Y4MgZnSe8 [F-43m] by GGA-PBEsol => unit cell volume 1498 Å³, number of formula units Z 4, volume per atom 26.76 Å³
Eu3Fe5O12 garnet by HSE06+D3 => unit cell volume 1907 Å³, number of formula units Z 8, volume per atom 11.92 Å³
Zr6FeTeS [P-6] by GGA-PBEsol => unit cell volume (9 atoms) 171.7 Å³
Al6CuIrMo [I4mm, No. 107] by DFT-LDA => unit cell volume (18 atoms) 296.6 Å³
GaIn2Ni3 [P-6m2, No. 187] by GGA-PBEsol => unit cell volume 94.44 Å³, number of formula units Z 1
Si2TaZr3 [P-3m1, No. 164] by PET-OMat-S (machine-learned potential) => unit cell volume 110.5 Å³, number of atoms in the cell 6, volume per atom 18.41 Å³
Ru4SnSi3 [R3] by GGA-PBE => unit cell volume (hexagonal axes) 349.0 Å³, number of atoms in the cell 24, volume per atom 14.54 Å³
AlB6N7 [Fmm2, No. 42] by PBE+D3(BJ) => unit cell volume 527.6 Å³, number of formula units Z 4